Simulation summary

GaN with an amorphous Zr0.8La0.2O1.9 overlayer / r²SCAN with hybrid band edges (remark: a learned potential made the glass) / valence band offset (hole barrier) 1.166 eV
Pt3Si on amorphous ZrO2 / r²SCAN with HSE06 band edges (remark: a learned potential made the glass; doubtful) / ΦBp 3.10 eV
crystalline HfZrN2/amorphous ZrO2 interface, with 4.5 O/nm² at the interface / r²SCAN with HSE06 band edges (remark: a learned potential made the glass; doubtful) / ΦBp 3.954 eV
crystalline HfTaC2/amorphous ZrO2 interface, with 4.5 O/nm² at the interface / r²SCAN with HSE06 band edges (remark: a learned potential made the glass; doubtful) / ΦBp 4.334 eV
Ni3S2(01-12) (R32) deposited on Bi2Se3(0001) (R-3m) / r²SCAN+rVV10 with HSE06 band edges (remark: this method failed a lab check: a barrier's change between two metals on one substrate) / ΦBp 1.00 eV
Sb3Tl on amorphous SiO2 / r²SCAN with HSE06 band edges (remark: a learned potential made the glass; doubtful) / ΦBp 5.304 eV
Hf3Al/amorphous HfO2 interface / r²SCAN with HSE06 band edges (remark: a learned potential made the glass; doubtful) / ΦBp 4.343 eV
NiTa/amorphous Al2O3 interface / r²SCAN with HSE06 band edges (remark: a learned potential made the glass; doubtful) / ΦBp 4.393 eV
largely disordered Mo3Ba/amorphous ZrO2 interface, with 2 O/nm² at the interface / r²SCAN with HSE06 band edges (remark: a learned potential made the glass; doubtful) / ΦBp 4.32 eV
CoGa(111) (Pm-3m) deposited on TlInSe2(100) (I4/mcm) / r²SCAN+rVV10 with HSE06 band edges (remark: this method failed a lab check: a barrier's change between two metals on one substrate) / ΦBp 0.62 eV
IrPt on amorphous ZrO2 / r²SCAN with HSE06 band edges (remark: a learned potential made the glass; doubtful) / ΦBp 2.87 eV
crystalline Ta3Sc on amorphous ZrO2 with 4.5 O/nm² between them / r²SCAN with HSE06 band edges (remark: a learned potential made the glass; doubtful) / ΦBp 4.346 eV
crystalline Mo3TiC4/amorphous Al2O3 interface, with 4.5 O/nm² at the interface / r²SCAN with HSE06 band edges (remark: a learned potential made the glass; doubtful) / ΦBp 3.899 eV
GaN with an amorphous Pr0.6Al0.4O1.5 overlayer / r²SCAN with hybrid band edges (remark: a learned potential made the glass; 4f levels left out) / valence band offset (hole barrier) 0.639 eV
Gd2BiO2(001) (I4/mmm) deposited on Bi2SiO5(100) (Cmc21) / r²SCAN+rVV10 with HSE06 band edges (remark: this method failed a lab check: a barrier's change between two metals on one substrate; 4f levels left out) / ΦBp 2.88 eV
crystalline Au3Cu on amorphous Al2O3 with 7 O/nm² between them / r²SCAN with HSE06 band edges (remark: a learned potential made the glass; doubtful) / ΦBp 1.806 eV